Calculated properties

DFT-r2SCAN run on ZnMnHf2 (No. 123) finished: plasma frequency = 3.65 eV, rms Fermi velocity = 4.19 ×10⁵ m/s, resistivity times mean free path = 16.5 ×10⁻¹⁶ Ω m², lowest plasma frequency = 3.26 eV, highest plasma frequency = 3.83 eV, resistivity times mean free path along best axis = 15.0 ×10⁻¹⁶ Ω m²
DFT-r2SCAN run on VCr3Na3Se8 (No. 166) finished: plasma frequency = 0.67 eV, rms Fermi velocity = 1.26 ×10⁵ m/s, resistivity times mean free path = 166 ×10⁻¹⁶ Ω m², lowest plasma frequency = 0.15 eV, highest plasma frequency = 0.81 eV, resistivity times mean free path along best axis = 115 ×10⁻¹⁶ Ω m²
DFT-r2SCAN run on Zn5Au3Ba2 (No. 72) finished: plasma frequency = 3.76 eV, rms Fermi velocity = 5.02 ×10⁵ m/s, resistivity times mean free path = 20.2 ×10⁻¹⁶ Ω m², lowest plasma frequency = 3.24 eV, highest plasma frequency = 4.22 eV, resistivity times mean free path along best axis = 16.0 ×10⁻¹⁶ Ω m²
DFT-r2SCAN run on Al5Ag3 (No. 12) finished: plasma frequency = 7.01 eV, rms Fermi velocity = 9.98 ×10⁵ m/s, resistivity times mean free path = 10.6 ×10⁻¹⁶ Ω m², lowest plasma frequency = 6.25 eV, highest plasma frequency = 7.74 eV, resistivity times mean free path along best axis = 8.86 ×10⁻¹⁶ Ω m²